DFT results

DFT (r2SCAN) gives Sb1 Sc1 Zr2 in I-4, tetragonal a volume of the unit cell (Z = 8) of 745.6 Å³.
PET-OMat-S (machine-learned potential) predicts that B4 Ni2 Ta1 in Immm, orthorhombic has a volume of the unit cell (Z = 2) of 122.0 Å³.
revPBE+D3 gives Br2 Mg1 in R-3m, rhombohedral a volume of the unit cell (hexagonal axes, Z = 3) of 242.4 Å³.
r2SCAN+U gives CrMoSiO6 in P42nm a volume of the unit cell (Z = 2) of 171.9 Å³.
SevenNet-l3i5 (machine-learned potential) gives α-Ge3N4 a volume of the unit cell (Z = 4) of 357.3 Å³ and a volume per atom of 12.76 Å³.
r2SCAN+U gives Cr1 Mg2 O4 in C2/c, monoclinic a volume of the unit cell of 289.5 Å³, a number of atoms in the cell of 28 and a volume per atom of 10.34 Å³.
DFT (r2SCAN) predicts that Co1 La3 Mg1 in Pm-3m, cubic has a volume of the unit cell of 156.7 Å³ and a number of formula units Z of 1.
DFT (PBEsol) gives Cl2 I2 Li3 Na1 in C2, monoclinic a volume of the unit cell of 440.7 Å³, a number of atoms in the cell of 16 and a volume per atom of 27.54 Å³.
DFT (r2SCAN) gives Cr2 Ni1 S4 in I41md, tetragonal a volume of the unit cell (Z = 4) of 477.7 Å³.
MS0 predicts that Au1 Ti1 Tl1 in F-43m, cubic has a volume of the unit cell of 251.4 Å³ and a number of formula units Z of 4.
PET-OMat-S (machine-learned potential) gives Ba2Sc2O5 in Pbam a volume of the unit cell of 290.3 Å³, a number of formula units Z of 2 and a volume per atom of 16.13 Å³.
DFT (PBE) predicts that Li2 Mg1 in P6/mmm, hexagonal has a volume of the unit cell (3 atoms) of 61.20 Å³.
MACE-MPA-0+D3(BJ) (machine-learned potential) gives Cd1 Hg1 S3 Se1 Zn2 in Pm, monoclinic a volume of the unit cell (8 atoms) of 185.6 Å³ and a volume per atom of 23.20 Å³.
DFT (PBEsol) predicts that Au1 Cs2 K1 Se2 in Ibam, orthorhombic has a volume of the unit cell (24 atoms) of 850.8 Å³.
PBE+U gives LuMn6FeO12 in C2/m a volume of the unit cell (Z = 2) of 420.8 Å³.
r2SCAN+SOC gives Cu1 Hf1 Mo1 Ti1 in P4mm, tetragonal a volume of the unit cell (4 atoms) of 65.23 Å³.
r2SCAN+rVV10 gives H3 O9 P3 Sc2 in P63/m, hexagonal a volume of the unit cell of 446.7 Å³ and a number of formula units Z of 2.
DFT (r2SCAN) gives Y5MgIn3 in P63/mcm a volume of the unit cell (Z = 2) of 496.3 Å³.
r2SCAN+rVV10 predicts that Li7O2Cl3 in I4/mmm has a volume of the unit cell (24 atoms) of 295.2 Å³.
SevenNet-l3i5 (machine-learned potential) gives Ge1 O4 Si1 in F-43m, cubic a volume of the unit cell of 459.5 Å³ and a number of atoms in the cell of 24.
SevenNet-l3i5+D3(BJ) (machine-learned potential) predicts that Cu1 Nb1 O3 in R-3c, rhombohedral has a volume of the unit cell (hexagonal axes) of 337.1 Å³ and a number of atoms in the cell of 30.
DFT (r2SCAN) predicts that Ag5Au6In in Immm has a volume of the unit cell of 424.8 Å³ and a number of atoms in the cell of 24.
DFT (r2SCAN) gives O6 Sb1 Sc1 Zn2 in R3, rhombohedral a volume of the unit cell (hexagonal axes) of 334.8 Å³ and a number of atoms in the cell of 30.
r2SCAN+rVV10 predicts that Ag2 Cd1 O4 Si1 in Pmn21, orthorhombic has a volume of the unit cell (Z = 2) of 220.2 Å³.